Calculated properties

YNi2SiP (Fmm2) by r2SCAN+rVV10 -> mean density of states in a window of roughly ±0.4 eV centred on E_F 0.463 states/eV per atom
trigonal CaAg2Te2 (P-3m1, trigonal) by WC -> lowest optical phonon frequency at Γ (imaginary shown as negative) 46.63 1/cm
YSe(100) on a LaOBr(001) substrate by r2SCAN+rVV10 with HSE06 band edges (remark: this method failed a lab check: a barrier's change between two metals on one substrate) -> n-type Schottky barrier 0.40 eV, p-type Schottky barrier 4.63 eV
orthorhombic Hf2ZrN4 (Pnma, orthorhombic) by r2SCAN+rVV10 -> mass density 9.85 g/cm3, decomposition energy ΔE_d (compound minus competing phases) -9 meV atom⁻¹, E_coh per atom 7.44 eV per atom
orthorhombic Rb6Sn2S7 (P2_12_12_1, orthorhombic) by r2SCAN+rVV10 -> convex hull distance ΔE_hull 0.0 meV atom⁻¹, E_coh per atom 3.43 eV per atom, mass density 3.30 g/cm3, energy of formation including the spin-orbit interaction -1.202 eV per atom [experimental value: Rb6Sn2S7 (orthorhombic): density = 3.18 g/cm³ (single crystal, calculated from X-ray cell)]
tetragonal La3Au2Zn (P4/mmm, tetragonal) by r²SCAN -> ε′(633 nm) -6.3, ε_2 at 633 nm 18
trigonal SnPt2S4Se2 (P3m1, trigonal) by HSE06+D3(BJ) -> calculated VBM–CBM gap 0.8 eV
rhombohedral BaIrNiCu (R3m, rhombohedral), -0.8% biaxial strain in the (0001) plane by r²SCAN -> lowest optical phonon frequency at Γ (imaginary shown as negative) 49.75 1/cm
rhombohedral CuAl2Cr3S8 (R3m, rhombohedral) by r²SCAN -> rigidity modulus 49.9 GPa, E-modulus 128 GPa, Poisson's ratio (μ) 0.28, mass density 3.59 g/cm3, bulk modulus of elasticity 98.1 GPa, A^U 0.21
tetragonal Sc5Ag3 (P4/mmm, tetragonal) by r²SCAN -> average atomic basin volume of silver from Bader analysis 29.6 Å³
orthorhombic Zn3Al (Pmmm, orthorhombic) by r²SCAN -> elastic constant C11 108 GPa, elastic constant C12 49.2 GPa, elastic constant C13 103 GPa, elastic constant C22 159 GPa, elastic constant C23 53.0 GPa, elastic constant C33 118 GPa
tetragonal Na4SnSe4 (P-42_1c, tetragonal), at 300 K by r2SCAN+rVV10 -> upper cut-off frequency enclosing 50% of the integrated spectral thermal conductivity κ(ω) 28 1/cm, upper cut-off frequency enclosing 90% of the integrated spectral thermal conductivity κ(ω) 89 1/cm
trigonal TmCu3I6 (P-31m, trigonal), (2-1-12) face by r²SCAN -> surface energy 0.1 J/m²
tetragonal Na3PS4 (P-421c) by r²SCAN -> convex hull distance ΔE_hull 0.0 meV atom⁻¹, E_coh per atom 3.36 eV per atom, mass density 2.22 g/cm3 [experimental value: Na3PS4 (cubic, I-43m): density = 2.2 g/cm³ (approximate value)]
Ta4CoNi (Cmme) by PET-OMat-S (machine-learned potential) -> E_form -0.2 eV per atom
LiCa7Ge3H3 (Pnma), H vacancy, site 4c at 0.25 0.25 0.04 by r2SCAN with HSE06 band edges -> PL band width W(300 K) for electron capture by the +1 state 0.30 eV
triclinic BiClF8 (P-1, triclinic) by HSE06+D3 -> E_form -1.4 eV per atom
hexagonal In3Ta3O6(BO3)2 (P-62m, hexagonal) by r²SCAN -> elastic constant C11 325 GPa, elastic constant C12 139 GPa, elastic constant C13 83.1 GPa, elastic constant C33 312 GPa, elastic constant C44 36.1 GPa
Nb4Co5Bi5 (I-4) by r²SCAN -> valence-band hole effective mass within the ab plane 3.2 mₑ, m*_h,∥c 1.3 mₑ
tetragonal FeNi6Au (P4/mmm, tetragonal) by r²SCAN -> rigidity modulus 88.2 GPa, E-modulus 231 GPa, Poisson's ratio (μ) 0.31, mass density 10.9 g/cm3, bulk modulus of elasticity 203 GPa, A^U 0.77
CaCu4Si3 (P4/mmm) by r²SCAN -> product of resistivity and electron mean free path along the least favourable axis 12.5 ×10⁻¹⁶ Ω m²
monoclinic La3In2Al4 (C2/m, monoclinic) by r²SCAN -> absorption cross section per unit volume of a small sphere in water from 400 to 700 nm 15 μm²/μm³, absorption cross section per unit volume of a small sphere in water from 700 to 1350 nm 5.5 μm²/μm³
orthorhombic Sr2GeSbTe5 (Cmc2_1, orthorhombic) by r2SCAN+rVV10 -> distance between the nearest germanium and tellurium atoms 2.63 angstrom, distance between the nearest antimony and tellurium atoms 2.89 angstrom, distance between the nearest strontium and tellurium atoms 3.36 angstrom
monoclinic AmI2·2H2O (C2/c, monoclinic) by r2SCAN shifted to the HSE06 gap -> calculated absorption onset energy minus bandgap 0.69 eV, direct absorption onset at α = 10 μm⁻¹ 3.35 eV, coefficient of direct absorption for 589 nm light 0.00 per μm, photovoltaic efficiency limit of a 0.5 μm film from direct optical transitions 3.3 %
tetragonal Sc3Pd2In (P4/mmm, tetragonal) by r²SCAN -> density of states at the Fermi level 0.59 per eV per atom
largely disordered AgRu on amorphous Al2O3 with 4.5 O/nm² between them by r²SCAN (remark: a learned potential made the glass) -> Φ_m of the separated electrode 4.968 eV
Ca3AsN (Pnma), N on As's site by HSE -> (0/−) charge transition level above the VBM 1.69 eV, (0/−) charge transition level below the CBM 0.01 eV
SrS2 (I4/mcm), at 600 K by r²SCAN -> median free path ℓ of the phonons that carry heat 10 nm, median phonon group velocity (heat-carrying modes) 3.0 km s⁻¹, median τ_ph (heat carriers) 3.3 ps
Fe5Ni4 (I4/mmm) by r2SCAN+SOC -> net spin magnetization 1.94 T
A-type Sm2O3 by r²SCAN -> one-dimensional r.m.s. amplitude of vibration of samarium atoms at 298 K 0.070 angstrom, one-dimensional r.m.s. amplitude of vibration of oxygen atoms at 298 K 0.088 angstrom
hexagonal Zr6SnO2F22 (P6_3mc, hexagonal) by r2SCAN shifted to the HSE06 gap -> direct absorption onset at α = 1 μm⁻¹ 6.22 eV, calculated absorption onset energy minus bandgap 0.01 eV, direct absorption onset at α = 10 μm⁻¹ 6.68 eV, coefficient of direct absorption for 589 nm light 0.00 per μm, photovoltaic efficiency limit of a 0.5 μm film from direct optical transitions 0.0 %
tetragonal SrMg3SiN4 (I4_1/a, tetragonal), Si-on-Mg antisite, site 16f at 0.03 0.4 0.06, in the growth that favours it most by r2SCAN with HSE06 band edges -> formation energy at the VBM for charge state +2 -3.12 eV